| formula | space group | case | functional | remark | surface energy σ [J/m²] |
|---|---|---|---|---|---|
| Mn₅FeCo₆ (132) | Cmmm, orthorhombic | - | r²SCAN | - | 2.5 |
| Lu₂TaS₆ (0001) | P3̄1m, trigonal | - | r2SCAN+D4 | - | 0.1 |
| MnAl9Si2 | P-3m1 | (01-13) surface | r²SCAN | - | 0.9 |
| Ba2Cu3O5 | Immm | (101) surface, ending in Ba over O | r²SCAN | - | 0.9 |
| TaNbGeSi₃ (110) | P4mm, tetragonal | - | PBEsol | - | 2.2 |
| PdSb2 | Pa-3 | (100) surface | r²SCAN | - | 0.6 |
| Y₃Ni₂Si₂ (001) | Immm, orthorhombic | nonmagnetic calculation | r²SCAN | - | 0.9 |
| Hf₄InGaC₂ (101) | Pmma, orthorhombic | - | r²SCAN | - | 2.2 |
| TaRhP | Pnma | (001) surface, ending in Ta over P | r²SCAN | - | 2.2 |
| MnFeCo₂Al₄ (114) | Imm2, orthorhombic | - | r²SCAN | - | 2.0 |
| Ba₂Sn₃S₈ (110) | C2/m, monoclinic | - | r²SCAN | - | 0.3 |
| Ag₂HgGeSeS₃ (110) | Cm, monoclinic | - | r²SCAN | - | 0.3 |
| Bi₃SbTe₆ (010) | P2₁/m, monoclinic | 8.6 Å slab | HISS | doubtful: it includes the strain energy of another functional's geometry | 0.2 |
| ZrSe₂S (101̄) | P2₁/m, monoclinic | outermost layer S, subsurface 2 Se | r2SCAN+rVV10 | - | 0.3 |
| Sc₈C₂O (110) | C2/m, monoclinic | 11.2 Å slab | SevenNet-0 (machine-learned potential) | - | 1.3 |
| In₃Ga₂P₃Sb₂ (010) | Cm, monoclinic | 8.4 Å slab | PBEsol | - | 0.5 |
| LiAu₂Sn (331) | Fm3̄m, cubic | - | r²SCAN | - | 0.6 |
| HgAs₂O₆ (101̄2) | P3̄1m, trigonal | - | r²SCAN | - | 0.6 |
| stannite Cu₂HgSiTe₄ (100) | I4̄2m, tetragonal | 12.2 Å slab | PBEsol | - | 0.5 |
| Y₆PdTe₂ (101) | Pnma, orthorhombic | outermost layer Y, subsurface half a plane of Y, Pd, Y, Te and Y | r2SCAN+rVV10 | - | 1.1 |
| NdAg₂Si₂ (101) | I4/mmm, tetragonal | - | r²SCAN | - | 1.3 |
| LiSrAs | Pnma | (100) surface | r²SCAN | - | 0.8 |
| Y₂BiGaO₅ (101̄1) | P6̄m2, hexagonal | - | r²SCAN | - | 0.9 |
| Ti3Co2 | P4/mmm | (111) surface | r²SCAN | - | 2.3 |